Compound	Space group	Case	Method	Cell volume per atom [Å³ per atom]
monoclinic Al5Ga3As8	No. 8	58% unlike-species pairs, Cm ordering	GFN1-xTB (tight binding)	22.5